Within DFT-r2SCAN, LiCa<sub>3</sub>La<sub>3</sub>Mg<sub>6</sub>Au<sub>8</sub>Te<sub>6</sub> in #129 (wavelength: 633, thickness: 10) is found to have a b* (yellowness/blueness) of 30, a chroma of 30, a flat-surface absorptance averaged over the solar spectrum of 38 %, a visible light transmittance of a film 10 nm thick of 55 %, an energy width of the hyperbolic regime of 0.09 eV and a reflectance contrast between polarisations at 633 nm of 5 points.